r2SCAN gives Na3Ca2RhO6 (C2/m) an energy separation to the next valence band of the same spin of 0.30 eV.